DFT results

r²SCAN gives KAuIn3 in I4mm a unit-cell volume of 277.5 Å³ and a number of formula units Z of 2. HSE06 predicts that AgIn2Zr in No. 123 has a unit-cell volume (4 atoms) of 83.25 Å³. PBE gives N2TiZr in No. 166 a unit-cell volume (hexagonal axes) of 130.6 Å³ and a number of formula units Z of 3. r2SCAN+rVV10 gives Nb2S5 in No. 11 a unit-cell volume of 1127 Å³ and a number of atoms in the cell of 56. rigid-ion Morse (force field) predicts that BaTiO3 in R-3 has a unit-cell volume (hexagonal axes) of 447.2 Å³ and a number of atoms in the cell of 30. PET-OMAD-S (machine-learned potential) predicts that Pt2ScZn in No. 194 has a unit-cell volume of 133.4 Å³, a number of atoms in the cell of 8 and a volume per atom of 16.67 Å³. LDA gives alpha-molybdenum ditelluride a unit-cell volume (6 atoms) of 144.3 Å³. HSE06+D3 gives Cd4Se3Te in No. 25 a unit-cell volume of 232.4 Å³ and a number of formula units Z of 1. PBEsol gives AsO4Ta in No. 30 a unit-cell volume of 149.2 Å³ and a number of formula units Z of 2. r²SCAN predicts that CeNaS2 in No. 166 has a unit-cell volume (hexagonal axes) of 298.9 Å³ and a number of atoms in the cell of 12. PET-OMat-S+D3(BJ) (machine-learned potential) gives AgInSe2 (silver indium diselenide) in No. 33 a unit-cell volume (16 atoms) of 444.6 Å³. PET-OMat-S (machine-learned potential) predicts that C2NbSi in No. 31 has a unit-cell volume (Z = 2) of 98.59 Å³.